First-principles data

formula, space group, theory, volume of the conventional unit cell [Å³], number of formula units Z
Al₃As₄GaGe₄O₂₄, "Pmm2, #25", r2SCAN+rVV10, 326.5, 1